Calculated properties

Compound  Space group  Functional  Remark  Result
CsBrCl2  R-3m  GGA-PBE  -  unit cell volume (hexagonal axes) 437.6 Å³; number of formula units Z 3
ordered In0.75Ga0.25N  R3m, #160  GGA-PBE  -  cell volume V (hexagonal axes, 24 atoms) 360.6 Å³; volume per atom 15.03 Å³
Co3(C2O4)(SeO3)2  C2/m, #12  r2SCAN+rVV10  -  unit cell volume (34 atoms) 403.2 Å³
WOSe  Pnma  r2SCAN+rVV10  -  conventional cell volume 390.2 Å³; number of formula units Z 8; volume per atom 16.26 Å³
La2RuAlO6  P4/mmm, #123  GGA-PBEsol  -  conventional cell volume 113.9 Å³; number of atoms in the cell 10; volume per atom 11.39 Å³
RbAg2SbS4  P3221  r2SCAN+rVV10  -  unit cell volume (Z = 3) 630.0 Å³
Mg4VO5  I4/m  r2SCAN+D3(BJ)-ATM  not the ground state  unit cell volume 187.8 Å³; number of formula units Z 2
Sr2Sn  Fm-3m, #225  r²SCAN  -  volume of the conventional unit cell 513.7 Å³; number of formula units Z 4
CoIr5Si3  I-4m2, #119  HSE12s  doubtful  unit cell volume 259.3 Å³; number of atoms in the cell 18; volume per atom 14.40 Å³
holmium aluminate perovskite  -  r2SCANh  -  unit cell volume (Z = 4) 199.8 Å³
CuMgO2  P-6m2, #187  RPBE  -  unit cell volume 47.14 Å³; number of formula units Z 1
neighborite (sodium magnesium fluoride)  -  HSE06+D3  -  cell volume V 218.4 Å³; number of formula units Z 4
CdPbAs2  I-42d  r²SCAN  -  unit cell volume 479.8 Å³; number of atoms in the cell 16; volume per atom 29.99 Å³
HfTa3Rh4  Cm  GGA-PBEsol  -  volume of the conventional unit cell 254.5 Å³; number of formula units Z 2
KVO(SO4)2  P212121  r²SCAN  -  cell volume V 713.4 Å³; number of atoms in the cell 52; volume per atom 13.72 Å³
Ba2Sb  I4/mmm, #139  GGA-PBEsol  -  unit cell volume 492.0 Å³; number of atoms in the cell 12
Ag6InSb  Pmm2, #25  r²SCAN  -  unit cell volume 151.1 Å³; number of formula units Z 1
YRuZn  P-6m2, #187  r²SCAN  -  conventional cell volume 57.37 Å³; number of formula units Z 1
CsCl-type TiCo  -  rev-vdW-DF2  -  conventional cell volume (Z = 1) 25.92 Å³
SrSbBr  P2_1/m, #11  r2SCAN+rVV10  -  unit cell volume (Z = 2) 181.0 Å³
MgBr2 (magnesium bromide)  Fm-3m, #225  PET-OMAD-S (machine-learned potential)  -  conventional cell volume 305.8 Å³; number of formula units Z 4; volume per atom 25.49 Å³
ordered Cd0.5Zn0.5S0.875Se0.125  P3m1, #156  r2SCAN+D3(BJ)  -  unit cell volume (16 atoms) 359.2 Å³; volume per atom 22.45 Å³
AgAl7  Fm-3m, #225  r²SCAN  -  volume of the unit cell 514.3 Å³; number of formula units Z 4
Nb3HfCN3  I4mm  GGA-PBEsol  -  volume of the unit cell (16 atoms) 173.9 Å³
ordered InP0.8As0.2  I-4m2, #119  PET-OMAD-S (machine-learned potential)  -  unit-cell volume (20 atoms) 519.1 Å³; volume per atom 25.96 Å³
Cs2ClBr  P4mm  GGA-PBE  -  volume of the unit cell 475.5 Å³; number of formula units Z 3; volume per atom 39.63 Å³
tetragonal SRO  I4/mcm, #140  MACE-MPA-0 (machine-learned potential)  -  unit cell volume (Z = 4) 251.0 Å³
Sr2NiSeO6  I4/m, #87  GGA-PBEsol  not the ground state  unit cell volume 228.4 Å³; number of atoms in the cell 20
Zn3SnTe4  I-42m, #121  HSE  -  unit cell volume (16 atoms) 525.7 Å³
Sc3OsRuAu  I4/mmm  GGA-PBEsol  -  unit-cell volume 403.8 Å³; number of formula units Z 4
CrMn5GaGe  Amm2, #38  MACE-MPA-0 (machine-learned potential)  doubtful: it relaxed to a cell whose proportions differ from the given one's by over 8%  unit cell volume (Z = 2) 196.9 Å³
LiCa6Ni3O12  C2, #5  r²SCAN  -  unit cell volume (44 atoms) 502.9 Å³